First-principles data

| crystal | symmetry | theory | remark | result |
|---|---|---|---|---|
| GeOSe | #198 | SevenNet-l3i5 (machine-learned potential) | - | unit cell volume 181.2 Å³; number of atoms in the cell 12 |
| AlAuS2 | #84 | PBEsol | doubtful: it relaxed to a cell whose proportions differ from the given one's by over 8% | unit cell volume 199.9 Å³; number of formula units Z 2 |